hexagonal Zr₃Ti₂Si₃ (P6₃/mcm, no. 193) was studied in r²SCAN, where its unit-cell volume equals 280.0 Å³ and its number of formula units Z equals 2.
RbMnCrF6 (F-43m) was studied in r²SCAN+U, where its unit cell volume equals 531.0 Å³, its number of atoms in the cell equals 36 and its volume per atom equals 14.75 Å³.
trigonal InAl₃Sb₃As (P3m1, no. 156) was studied in r²SCAN, where its conventional cell volume equals 233.0 Å³, its number of atoms in the cell equals 8 and its volume per atom equals 29.13 Å³.
orthorhombic VTaNbC₃ (Imm2, no. 44) was studied in PBE, where its unit cell volume (Z = 2) equals 127.1 Å³ and its volume per atom equals 10.59 Å³.
Within r²SCAN, Rh3Pb2Se2 (R-3m) is found to have a cell volume V (hexagonal axes, Z = 3) of 421.3 Å³.
tetragonal TaAlN (P4/nmm, no. 129) was studied in PBE, where its unit-cell volume equals 80.15 Å³, its number of atoms in the cell equals 6 and its volume per atom equals 13.36 Å³.
Within PBEsol, tetragonal MnCrAl₆ (P4/mmm, no. 123) is found to have a unit cell volume of 111.2 Å³ and a number of atoms in the cell of 8.
Within HSE06+D3, Ca2SBr2 (P-3m1) is found to have a unit-cell volume of 135.6 Å³, a number of formula units Z of 1 and a volume per atom of 27.11 Å³.